1. CaSnS₂O₈ [P3̄m1, No. 164]: HSE06 hybrid DFT calculated band gap 4.82 eV
2. BaZr2Bi2 [I4/mmm]: r²SCAN+rVV10 net moment 0.00 μB per atom
3. barium zincate (BaZnO₂) [P3₁21, No. 152], F_{O}: r²SCAN with HSE06 band edges (remark: further charges may be stable) unpaired electrons (charge +1) 0.00, unpaired electrons (charge 0) 1
4. NbTa₂Si [Ama2, No. 40]: HISS calculated band gap 0.00 eV
5. Ta₂AlLaO₈ [Cmmm, No. 65]: DFT (PBEsol) lowest optical phonon at the zone centre (negative if imaginary) -214.5 cm⁻¹, mean electronic relative permittivity 4.874, long-wavelength refractive index (mean over directions) 2.208
6. ScMg₆LiO₈ [P4/mmm, No. 123]: r²SCAN shifted to the HSE06 gap onset of direct absorption at 1 per μm 6.22 eV, calculated onset above band gap 0.23 eV, onset of direct absorption at 10 per μm 7.18 eV, direct absorption at 589 nm 0.00 per μm, efficiency of an ideal solar cell 0.5 μm thick by direct absorption 0.0 %
7. B20 osmium monosilicide, temperature: 600, bands: hse06, carriers: holes, doping: 19: AMSET without the carriers' screening of phonons (r²SCAN's bands fitted to HSE06's, without spin-orbit coupling) Seebeck coefficient with 10¹⁹ holes per cm³ at 600 K by AMSET 491 μV/K, peak power factor with holes at 600 K by AMSET 63.9 μW/(cm K²), peak power factor with holes at 600 K by AMSET along the best axis 63.9 μW/(cm K²), ratio of the best axis's peak power factor with holes at 600 K by AMSET to the worst axis's at that doping 1.0, peak figure of merit with holes at 600 K for an assumed lattice 1.76
8. ZrIn₃Y₃Se₈ [R3̄m, No. 166]: r²SCAN+rVV10 shear modulus 25.1 GPa, Young's modulus 61.3 GPa, Poisson ratio 0.22, density 5.14 g/cm³, hydrostatic bulk modulus 36.5 GPa, universal anisotropy index 0.53